Calculated properties

Within r2SCAN+U, yttrium chromate(V) (I4122, No. 98) is found to have a me* of 4.20 m_0. BiSn2Rb2Sb (P3m1, No. 156) was studied in r2SCAN+rVV10, where its me* equals 0.11 m_0. Within r²SCAN, silver sulfobromide (Cmcm, No. 63) is found to have a me* of 0.20 m_0. Within r2SCAN+D3(BJ), C2H2N4O12 (P21/c, No. 14) (biaxial ε∥ = -2.4%, (010) plane) is found to have a me* of 7.01 m_0. MnSrKCl6 (C2/c, No. 15) was studied in r2SCAN+U+rVV10, where its me* equals 24.00 m_0. Within r²SCAN, ZnCdSeS (R3m, No. 160) is found to have a me* of 0.15 m_0. Within vdW-DF2, CsRbAlGaS4 (C2) is found to have a me* of 0.35 m_0. AlInS3 (Cmc21, No. 36) was studied in r2SCAN+D3(BJ), where its me* equals 0.37 m_0. Within r2SCAN+rVV10, C2H8N4O3 (P21/c, No. 14) is found to have a me* of 3.30 m_0. CdAg3KC6N6 (P312, No. 149) (biaxial ε∥ = +1.5%, (0001) plane) was studied in r²SCAN, where its me* equals 0.59 m_0. C18H13Cl2NO2 (P-1, No. 2) was studied in r2SCAN+rVV10, where its me* equals 8.70 m_0. scandium dihydrogen phosphate (R3c, No. 161) was studied in r²SCAN, where its me* equals 6.60 m_0. Within r2SCAN+rVV10, C16H18Cs2N4O12V2 (P-1, No. 2) is found to have a me* of 0.89 m_0. CdLiNaBr4 (Imma, No. 74) was studied in r2SCAN+rVV10, where its me* equals 0.37 m_0. Rb4FrI5 (R-3m, No. 166) was studied in r2SCAN+rVV10, where its me* equals 0.38 m_0. Within GGA-PBEsol, a nanosheet of indium(II) selenide (uniaxial strain of +1.6% parallel to the shortest primitive vector) is found to have a me* of 0.17 m_0. MgSc2HfO6 (R3) was studied in vdW-DF2 (remark: doubtful), where its me* equals 3.05 m_0. Within TASK, Rb3CrO3F3 (R3) is found to have a me* of 5.26 m_0. ordered GaTe0.5Se0.5 (Pnma, No. 62) was studied in LDA (VWN), where its me* equals 0.13 m_0. Within HSE, LiBC4P4 (P-43m, No. 215) is found to have a me* of 6.07 m_0. Within r2SCAN+rVV10, Tl6CdI2Br6 (Fm-3m) is found to have a me* of 0.58 m_0. Within r²SCAN, Ba2CaTc2N6 (C2/m) is found to have a me* of 1.30 m_0. Within r2SCAN+rVV10, C10H16O (P21) is found to have a me* of 14.00 m_0. Within r2SCAN+rVV10, CuLaBaS3 (Pnma, No. 62) is found to have a me* of 0.67 m_0. BaNaOH (P4/nmm, No. 129) was studied in revTPSS, where its me* equals 0.53 m_0. Cd2Rb2OSe2 (C2/m, No. 12) was studied in r²SCAN, where its me* equals 0.23 m_0. Within r2SCAN+rVV10, SrLiCsCl4 (P21/m, No. 11) is found to have a me* of 0.46 m_0. CuBiCsF6 (P1, No. 1) was studied in r²SCAN, where its me* equals 14.00 m_0. Within HSE, barium fluorogermanate (R-3, No. 148) is found to have a me* of 0.60 m_0. Within r2SCAN+rVV10, C14H17NO2 (P21) is found to have a me* of 5.60 m_0. Within TASK, La4Ba3S9 (R3, No. 146) is found to have a me* of 1.27 m_0. Within AM05, SnCdMgSe2S (Cm, No. 8) (remark: doubtful: the gap is so narrow that the bands may be inverted) is found to have a me* of 0.24 m_0.